First-principles data

Calculations on n-type conduction in ThCu2Si2 (I4/mmm, No. 139) with r2SCAN + spin-orbit coupling (remark: The undoped crystal's own electrons and holes change the coefficient by 10 μV/K or more up to 10²¹ per cm³ at 300 K, up to 10²¹ at 600 K and up to 10²¹ at 900 K, and the second set's often at heavier doping and lower temperature too. Those values, of which some even have their sign reversed, hang on the overlap, and on giving electrons and holes the same relaxation time. r2SCAN can close a real gap) yield a maximum power factor divided by relaxation time at 300 K of 0.077 ×10¹⁰ W/(m K² s), a maximum power factor divided by relaxation time at 600 K of 0.35 ×10¹⁰ W/(m K² s) and a maximum power factor divided by relaxation time at 900 K of 2.1 ×10¹⁰ W/(m K² s).
With r2SCAN with HSE06 band edges, we obtain for interstitial H in Sr2Zr7O16 (R-3) (remark: further charges may be stable) a (+1/-1) defect level above the top of the valence band of 3.61 eV and a (+1/-1) defect level below the bottom of the conduction band of 2.06 eV.
Calculations on FeB12H12 (P-1, No. 2) with r2SCAN+rVV10 yield an occupation n_3d per Fe atom of 6.4, a VBM-referenced center of mass of the occupied Fe 3d partial DOS of -2.99 eV, an occupation n_2p per B atom of 2.4, a VBM-referenced center of mass of the occupied B 2p partial DOS of -4.50 eV, an occupation n_1s per H atom of 0.9 and a VBM-referenced center of mass of the occupied H 1s partial DOS of -4.50 eV.
Calculations on Sn on the Zn site (SnZn) in ordered ZnSn0.5Si0.5P2 (I-4, No. 82) (site 2a at 0 0 0, in the growth that favours it most) with r2SCAN with HSE06 band edges yield a formation energy (EF = Eg/2) of 1.05 eV.
With r2SCAN+U, we obtain for FeTiB2O6 (P1, No. 1) a density of 3.51 g cm⁻³ and a formation energy ΔEcp relative to the most competing phases of 62 meV atom⁻¹.
Calculations on Hf2IrAl3 (R-3m) with r2SCAN meta-GGA yield a density of 10.51 g cm⁻³, a formation energy ΔEcp relative to the most competing phases of 5 meV atom⁻¹, an atomization energy per atom of 5.89 eV per atom and a D(EF) of 0.50 per eV per atom.
Calculations on RbCsMgCl4 (I4mm) with DFT (PBEsol) yield a formation energy of -2.02 eV per atom.
With HSE06+D3, we obtain for dolerophanite (Cu2O(SO4)) a formation energy of -1.06 eV per atom. As measured, it has a formation enthalpy of -223.8 kcal/mol (single crystal, 298 K).
Calculations on NiRhPdPt (I-4m2, No. 119) with r2SCAN meta-GGA yield a Ni 3d contribution to N(EF) in states per eV per Ni atom of 1.40, a Rh 4d contribution to N(EF) in states per eV per Rh atom of 0.81, a Pd 4d contribution to N(EF) in states per eV per Pd atom of 0.63 and a Pt 5d contribution to N(EF) in states per eV per Pt atom of 0.63.
With HSE06 hybrid DFT, we obtain for pyrochlore Cd2Sb2O7 a magnetization M of 0.00 Bohr magnetons per atom.
Calculations on AuHf3N2 (P63/mmc, No. 194) with r2SCAN meta-GGA yield a resistivity × MFP, worst axis of 14.9 ×10⁻¹⁶ Ω m².
With r2SCAN with HSE06 band edges, we obtain for an Y vacancy (VY) in Y4Hf3O12 (P-1, No. 2) (site 2i at 0.11 0.13 0.4, in the growth that favours it most) a formation energy (EF = Eg/2) of 1.31 eV.